First-principles data

| Formula | Space group | System | measured | Theory | Result |
|---|---|---|---|---|---|
| aluminium antimonide (AlSb) | - | +5.4% shear strain between [001] and [110] | unstrained AlSb (zincblende, F-43m): smallest direct gap = 2.4 eV | PBEsol | calculated lowest direct bandgap 1.145 eV |
| HgInAlTe₄ | No. 82 | - | - | PBEsol+D3(BJ) | calculated E_g 0.97 eV |